Formula & Space group & Case & Theory & Remark & Result \\
\hline
monoclinic hafnium(IV) oxide & - & Lu$_{\mathrm{Hf}}$-Sc$_{\mathrm{Hf}}$ pair & PBE0 & the host may rearrange around Lu_Hf–Sc_Hf(+2); the host may rearrange around Lu_Hf–Sc_Hf(+1) & trap level E$_t$ − E$_v$ (2+/+) 0.62 eV \\
Ti$_2$SnO$_6$ & P-31m, no. 162 & point defect Cl$_{\mathrm{O}}$ & HSE06 & - & trap level E$_t$ − E$_v$ (+/0) 3.47 eV; trap depth E$_c$ − E$_t$ (+/0) 0.00 eV \\
argyrodite Ag$_7$PS$_6$ & - & point defect Cu$_{\mathrm{i}}$ & r2SCAN with HSE06 band edges & further charges may be stable & trap level E$_t$ − E$_v$ (+/-) 1.93 eV; trap depth E$_c$ − E$_t$ (+/-) 0.04 eV \\
ordered In$_{0.75}$Al$_{0.25}$N & Cm, no. 8 & point defect In$_{\mathrm{i}}$ & HSE06 & further charges may be stable & trap level E$_t$ − E$_v$ (3+/2+) 1.30 eV; trap depth E$_c$ − E$_t$ (3+/2+) 0.11 eV; trap level E$_t$ − E$_v$ (2+/+) 1.36 eV; trap depth E$_c$ − E$_t$ (2+/+) 0.05 eV; trap level E$_t$ − E$_v$ (+/0) 1.40 eV; trap depth E$_c$ − E$_t$ (+/0) 0.01 eV \\
yttrium oxide fluoride (YOF) & Pnma, no. 62 & point defect H$_{\mathrm{i}}$ & DD-RSH-CAM & - & trap level E$_t$ − E$_v$ (+/-) 5.16 eV; trap depth E$_c$ − E$_t$ (+/-) 3.34 eV \\
molybdenum sulfoselenide (MoSeS) & P-3m1, no. 164 & point defect V$_{\mathrm{Mo}}$ & r2SCAN+rVV10 with HSE06 band edges & further charges may be stable & trap level E$_t$ − E$_v$ (2-/3-) 1.16 eV; trap depth E$_c$ − E$_t$ (2-/3-) 0.13 eV \\
TlPt$_2$Se$_3$ & P-3m1, no. 164 & point defect Br$_{\mathrm{Se}}$ & r2SCAN with HSE06 band edges & further charges may be stable & trap level E$_t$ − E$_v$ (+/0) 0.59 eV; trap depth E$_c$ − E$_t$ (+/0) 0.40 eV \\
hexagonal germanium(IV) oxide & - & point defect B$_{\mathrm{Ge}}$ & HSE06 & - & trap level E$_t$ − E$_v$ (0/-) 2.01 eV; trap depth E$_c$ − E$_t$ (0/-) 3.46 eV \\
molybdenite (moly disulfide) & P6$_3$/mmc, no. 194 & Ti$_{\mathrm{Mo}}$-V$_{\mathrm{Mo}}$ pair & r2SCAN & - & trap level E$_t$ − E$_v$ (-/2-) 0.36 eV \\
BeZnSi$_2$As$_4$ & I-4, no. 82 & point defect Li$_{\mathrm{Zn}}$ & r2SCAN with HSE06 band edges & - & trap level E$_t$ − E$_v$ (0/-) 0.05 eV; trap depth E$_c$ − E$_t$ (0/-) 1.71 eV \\
sodium zinc orthophosphate (NaZnPO$_4$) & P2$_1$/c, no. 14 & point defect H$_{\mathrm{i}}$ & DD-RSH-CAM & - & trap level E$_t$ − E$_v$ (+/-) 6.49 eV; trap depth E$_c$ − E$_t$ (+/-) 2.52 eV \\
Cu$_2$MgSiS$_4$ & Pmn2$_1$, no. 31 & point defect F$_{\mathrm{S}}$, crystallographic site 2a located at 0, 0.36, 0.89 & r2SCAN with HSE06 band edges & - & trap level E$_t$ − E$_v$ (+/-) 1.72 eV; trap depth E$_c$ − E$_t$ (+/-) 1.35 eV \\
fluorite calcium difluoride & - & Y$_{\mathrm{Ca}}$-F$_{\mathrm{i}}$ pair & PBE0 & the host may rearrange around Y_Ca–F_i(-1); the host may rearrange around Y_Ca–F_i(-2) & trap level E$_t$ − E$_v$ (-/2-) 9.67 eV \\
Zn$_2$SnSiN$_4$ & Pmn2$_1$, no. 31 & point defect V$_{\mathrm{Si}}$ & r2SCAN with HSE06 band edges & - & trap level E$_t$ − E$_v$ (2+/+) 1.34 eV; trap depth E$_c$ − E$_t$ (2+/+) 1.21 eV; trap level E$_t$ − E$_v$ (+/0) 1.68 eV; trap depth E$_c$ − E$_t$ (+/0) 0.88 eV; trap level E$_t$ − E$_v$ (0/-) 2.42 eV; trap depth E$_c$ − E$_t$ (0/-) 0.13 eV \\
Ga$_5$As$_3$S$_3$ & Pmm2, no. 25 & point defect As$_{\mathrm{S}}$, site multiplicity 2, Wyckoff letter h, frac. coords 0.5 0.34 0.27 & r2SCAN with HSE06 band edges & further charges may be stable & trap level E$_t$ − E$_v$ (0/-) 0.46 eV; trap depth E$_c$ − E$_t$ (0/-) 1.25 eV \\
PbTi$_3$O$_7$ & P2$_1$/m, no. 11 & point defect V$_{\mathrm{Ti}}$, Wyck. 2e, frac. coords [0.25, 0.25, 0.66] & HSE06 & further charges may be stable & trap level E$_t$ − E$_v$ (2+/0) 0.45 eV; trap depth E$_c$ − E$_t$ (2+/0) 2.86 eV; trap level E$_t$ − E$_v$ (0/-) 0.71 eV; trap depth E$_c$ − E$_t$ (0/-) 2.60 eV; trap level E$_t$ − E$_v$ (-/4-) 0.85 eV; trap depth E$_c$ − E$_t$ (-/4-) 2.46 eV \\
tetragonal rutile tin(IV) oxide & - & Zn$_{\mathrm{Sn}}$-V$_{\mathrm{O}}$ pair & r2SCAN & - & trap level E$_t$ − E$_v$ (+/0) -0.07 eV \\
HP2-silicon(IV) sulfide & P2$_1$/c, no. 14 & point defect V$_{\mathrm{S}}$, Wyck. 4e, frac. coords [0.41, 0.14, 0.58] & DD-RSH-CAM & - & trap level E$_t$ − E$_v$ (2+/0) 1.37 eV; trap depth E$_c$ − E$_t$ (2+/0) 3.31 eV; trap level E$_t$ − E$_v$ (0/-) 4.04 eV; trap depth E$_c$ − E$_t$ (0/-) 0.65 eV; trap level E$_t$ − E$_v$ (-/2-) 4.42 eV; trap depth E$_c$ − E$_t$ (-/2-) 0.27 eV \\
hafnium trisulphide (HfS$_3$) & Cmcm, no. 63 & point defect Br$_{\mathrm{S}}$, 4c (0, 0.72, 0.25) & HSE06 & - & trap level E$_t$ − E$_v$ (+/-) 1.50 eV; trap depth E$_c$ − E$_t$ (+/-) 0.29 eV \\
Cu$_2$Al$_2$TeSe$_3$ & C2, no. 5 & point defect F$_{\mathrm{Te}}$ & r2SCAN with HSE06 band edges & - & trap level E$_t$ − E$_v$ (+/-) 1.54 eV; trap depth E$_c$ − E$_t$ (+/-) 0.55 eV \\
Y(SeO3)F & P21/m & F on O's site, site 2e at 0.08 0.25 0.48 & DD-RSH-CAM & - & trap level E$_t$ − E$_v$ (+/0) 3.53 eV; trap depth E$_c$ − E$_t$ (+/0) 4.14 eV; trap level E$_t$ − E$_v$ (0/-) 4.73 eV; trap depth E$_c$ − E$_t$ (0/-) 2.94 eV \\
wurtzite GaN & P63mc & Fe on Ga's site next to Zn on Ga's site & HSE06 & - & trap level E$_t$ − E$_v$ (0/-) 0.66 eV; trap depth E$_c$ − E$_t$ (0/-) 2.54 eV \\
zinc telluride (ZnTe) & - & Cl$_{\mathrm{Te}}$-H$_{\mathrm{i}}$ pair & HSE06 & - & trap level E$_t$ − E$_v$ (2+/0) 0.40 eV; trap depth E$_c$ − E$_t$ (2+/0) 1.84 eV \\
4H-carborundum & - & As$_{\mathrm{Si}}$-N$_{\mathrm{i}}$ pair & r2SCAN & - & trap level E$_t$ − E$_v$ (2+/+) -0.10 eV; trap level E$_t$ − E$_v$ (+/0) 1.32 eV \\
Be$_2$SnGeP$_4$ & I-4, no. 82 & point defect V$_{\mathrm{Ge}}$ & HSE06 & further charges may be stable & trap level E$_t$ − E$_v$ (+/0) 0.26 eV; trap depth E$_c$ − E$_t$ (+/0) 1.37 eV \\
CdIn$_2$GeAs$_4$ & I-42m, no. 121 & point defect C$_{\mathrm{As}}$ & DD-RSH-CAM & - & trap level E$_t$ − E$_v$ (0/-) 0.02 eV; trap depth E$_c$ − E$_t$ (0/-) 0.52 eV \\
ordered CdTe$_{0.75}$S$_{0.25}$ & Pmn2$_1$, no. 31 & point defect Te$_{\mathrm{Cd}}$, crystallographic site 2a located at 0, 0.83, 0.46 & r2SCAN+rVV10 with HSE06 band edges & - & trap level E$_t$ − E$_v$ (-/2-) 1.47 eV; trap depth E$_c$ − E$_t$ (-/2-) 0.17 eV \\
MgZn4S5 & P3m1 & Mg vacancy, site 1a at 0 0 0 & r2SCAN with HSE06 band edges & - & trap level E$_t$ − E$_v$ (2+/+) 0.55 eV; trap depth E$_c$ − E$_t$ (2+/+) 2.91 eV; trap level E$_t$ − E$_v$ (+/0) 0.55 eV; trap depth E$_c$ − E$_t$ (+/0) 2.90 eV; trap level E$_t$ − E$_v$ (0/-) 0.64 eV; trap depth E$_c$ − E$_t$ (0/-) 2.81 eV \\
distrontium zinc disilicate (Sr$_2$ZnSi$_2$O$_7$) & P-42$_1$m, no. 113 & point defect Li$_{\mathrm{Zn}}$ & DD-RSH-CAM & further charges may be stable & trap level E$_t$ − E$_v$ (0/-) 2.43 eV; trap depth E$_c$ − E$_t$ (0/-) 5.75 eV \\
CaTi$_2$O$_5$ & Pbam, no. 55 & point defect Nb$_{\mathrm{Ti}}$, site multiplicity 4, Wyckoff letter h, frac. coords 0.12 0.64 0.5 & DD-RSH-CAM & - & trap level E$_t$ − E$_v$ (2+/+) 0.62 eV; trap depth E$_c$ − E$_t$ (2+/+) 4.90 eV \\
Ga$_4$SiO$_8$ & C2/m, no. 12 & point defect F$_{\mathrm{O}}$, 4i position, fractional coordinates 0.15, 0, 0.21 & r2SCAN with HSE06 band edges & - & trap level E$_t$ − E$_v$ (+/0) 4.55 eV; trap depth E$_c$ − E$_t$ (+/0) 0.04 eV \\
beta-gallium sesquioxide & C2/m, no. 12 & In$_{\mathrm{Ga}}$-Zn$_{\mathrm{Ga}}$ pair & r2SCAN & - & trap level E$_t$ − E$_v$ (+/0) -0.04 eV; trap level E$_t$ − E$_v$ (0/-) 0.38 eV \\